DFT results

optPBE-vdW predicts that KBeP (space group P6_3/mmc) has a unit cell volume of 126.0 Å³ and a number of formula units Z of 2.
DFT (PBEsol) gives wurtzite AlN (space group P63mc) a unit-cell volume (4 atoms) of 41.91 Å³ and a volume per atom of 10.48 Å³.
PET-OMat-S (machine-learned potential) predicts that LiNbO3-type lithium tantalate has a volume of the unit cell (hexagonal axes) of 324.8 Å³ and a number of formula units Z of 6.
r2SCAN+rVV10 predicts that Tl3AsS4 (space group I-43m) has a unit cell volume of 437.1 Å³ and a number of formula units Z of 2.